Computed values

ScRu2Al10 (space group No. 63) / r2SCAN meta-GGA / minimum Ru–Al interatomic distance: 2.54 Å / Al–Al nearest-neighbor distance: 2.62 Å / minimum Sc–Al interatomic distance: 3.06 Å